DFT results

When Mn3Se2Br2 (Imma) is calculated with r2SCAN+rVV10, the magnetic moment per formula unit is 5.00 μB.

We ran PBEsol on C6 Cu3 Fe1 N6 (P3̄1m, no. 162) (remark: another spin order may be lower) and found that its magnetic moment per formula unit is 1.00 μB.